Calculated properties

formula, space group, functional, result
Nd4B4O11F2, C2/c, r²SCAN, electron density of states mass 7.1 m_e; effective density of conduction states at 300 K 4.8e+20 per cm³; distance to the next conduction band 0.01 eV; hole mass 5.3 m_e; hole density of states mass 7.5 m_e; effective density of valence states at 300 K 5.2e+20 per cm³
Mn2Li6O7, P-1, r²SCAN+U, electron density of states mass 9.0 m_e; effective density of conduction states at 300 K 6.8e+20 per cm³; distance to the next conduction band of its spin 0.12 eV; hole mass 5.1 m_e; hole density of states mass 7.1 m_e; effective density of valence states at 300 K 4.8e+20 per cm³